First-principles data

When trigonal ScCo2O6 (space group P-31m, no. 162) is calculated with PET-OMat-S (machine-learned potential), the volume of the conventional unit cell is 91.09 Å³ and the number of atoms in the cell is 9.
When Co21In2Ge6 (space group Fm-3m) is calculated with PBE, the volume of the conventional unit cell (116 atoms) is 1494 Å³.
We ran rev-vdW-DF2 on rhombohedral AlInN2 (space group R3m, no. 160) and found that its volume of the conventional unit cell (hexagonal axes) is 319.2 Å³ and its number of atoms in the cell is 24.
We ran LDA on MgTiRhTl (space group F-43m) and found that its volume of the conventional unit cell (16 atoms) is 262.5 Å³.